Na2AgPbF8 [Cmmm] / r2SCAN / average Bader volume of Na 8.1 Å³ / average Bader volume of Ag 16.7 Å³ / average Bader volume of Pb 13.1 Å³ / average Bader volume of F 16.6 Å³
FrGeH3 [Pmn21] / r²SCAN+rVV10 shifted to the HSE06 gap / calculated absorption onset energy minus bandgap 0.09 eV / direct absorption onset at α = 10 μm⁻¹ 3.57 eV / absorption coefficient at 589 nm from direct transitions 0.00 per μm / theoretical maximum power conversion efficiency of a 0.5 μm thick solar cell from direct absorption 8.4 %
GeSb4Te6S [P-3m1] / r²SCAN+rVV10 / Ge phonon band center 95 1/cm / Sb phonon band center 91 1/cm / Te phonon band center 93 1/cm / S phonon band center 148 1/cm
CaAg2GeS4 [I-42m], uniaxial strain ∥ [001]: -0.5% / r2SCAN / volume per atom 21.6 Å³ per atom
GaGe3N5 [Pm] / r2SCAN / calculated bandgap 0.99 eV
FePd2 [I4/mmm] / r2SCAN / bulk modulus 178 GPa
film of cubic RuAl(110) on Cu3Au-type NbIr3(100) / r²SCAN+rVV10 / work of separation 5.30 J m⁻² / smallest cross-interface atomic separation 2.48 Å / work function of RuAl minus that of NbIr3 -0.250 eV
Mn3Fe5 [Cmmm] / r2SCAN / (ρλ)_max (worst transport axis) 17.6 ×10⁻¹⁶ Ω m² / current spin polarization -10 %
TeBr3 [Cm], 2 GPa / r²SCAN+D3(BJ) / calculated minimum direct band gap 2.364 eV
Mg3SeS2 [Immm], p-type carriers / r²SCAN+SOC / absolute Seebeck coefficient S(T = 900 K) at doping level N = 1e+18 cm⁻³ 722 μV K⁻¹ / absolute Seebeck coefficient S(T = 900 K) at doping level N = 1e+19 cm⁻³ 524 μV K⁻¹ / absolute Seebeck coefficient S(T = 900 K) at doping level N = 1e+20 cm⁻³ 328 μV K⁻¹ / absolute Seebeck coefficient S(T = 900 K) at doping level N = 1e+21 cm⁻³ 154 μV K⁻¹
Ni2Al2Si [Pmmn] / r2SCAN / interband part of Im ε(ω) at a photon energy of 0.5 eV 32 / interband part of Im ε(ω) at a photon energy of 0.75 eV 21 / interband part of Im ε(ω) at a photon energy of 1 eV 18 / interband part of Im ε(ω) at a photon energy of 1.25 eV 19 / interband part of Im ε(ω) at a photon energy of 1.5 eV 11 / interband part of Im ε(ω) at a photon energy of 2 eV 6.8
Rb2CuCl4·2H2O [P4_2/mnm] / r2SCAN / Cu atomic magnetic moment μ(Cu) 0.67 μB
amorphous HfSiO4 with a largely disordered Ni3Hf overlayer, with 7 O/nm² at the interface / r2SCAN (remark: a learned potential made the glass) / work function of the metal surface exposed by separating the interface 4.222 eV
LiLuPtGe [F-43m] / MACE-MPA-0 (machine-learned potential) / bulk modulus 124 GPa
TiNbAl6 [P4/mmm] / r2SCAN / nearest-neighbour Al–Al distance 2.70 Å / closest Nb–Al contact distance 2.70 Å / closest Ti–Al contact distance 2.70 Å
monoclinic Cu2SiS3, electrons as charge carriers / r²SCAN+SOC / absolute Seebeck coefficient S(T = 300 K) at doping level N = 1e+18 cm⁻³ -352 μV K⁻¹ / absolute Seebeck coefficient S(T = 300 K) at doping level N = 1e+19 cm⁻³ -177 μV K⁻¹ / absolute Seebeck coefficient S(T = 300 K) at doping level N = 1e+20 cm⁻³ -113 μV K⁻¹ / absolute Seebeck coefficient S(T = 300 K) at doping level N = 1e+21 cm⁻³ -73 μV K⁻¹